DFT results

formula, space group, case, theory, average electron effective mass [m0], experiment
Mg-Ti-Ir-Al compound MgTiIrAl, F-43m, -, DFT (PBEsol), 0.81, -
Cu2HgS3SnTe, Cm, -, HSE06 + SOC, 0.11, -
Br6Cl3Cs3Sb2, P-3m1, -, r2SCAN+rVV10, 0.43, -
RbNaAl2Cl8 (rubidium sodium aluminum chloride), R-3, -, r2SCAN+rVV10, 0.43, -
Li4NiNbO6 (lithium nickel niobium oxide), C2, -, r2SCAN+U, 4.20, -
KYMgCl6, P-31c, -, r2SCAN+rVV10, 3.40, -
Mg2FeTa2O8 (magnesium iron tantalum oxide), C2/c, -, r2SCAN+U, 2.80, -
B-ditantalum pentoxide, C2/c, under uniaxial strain of -4.5% in the [100] direction, AK13, 1.64, -
C13H21BrN2O, P-1, -, r2SCAN+rVV10, 7.00, -
Eu2GeS4, P21, -, DFT (r2SCAN), 0.83, -
CdSiP2, I-42d, -0.8% uniaxial strain along [110], GLLB-SC, 0.36, -
moganite (silicon(IV) oxide), C2/c, -, DFT (r2SCAN), 0.51, "SiO2 (amorphous): electron mass = 0.5 m_e (film, tunnelling effective mass, thermally grown thin oxide, Fowler-Nordheim tunnelling)"
KPbCl3, Cmcm, -, r2SCAN+rVV10, 0.69, -
CaPtH6 (calcium platinum hydride), R-3m, -, DFT (r2SCAN), 0.45, -
AlWReO8, P3m1, -, r2SCAN+rVV10, 7.40, -
CdTiTeO6, P312, -, mTASK, 0.64, -